* PtAuAl4 (space group P4/mmm), neutral Au vacancy, 24-atom cell: SCAN electronic DOS in a window of about ±0.4 eV centered on the Fermi energy 0.381 states/eV per atom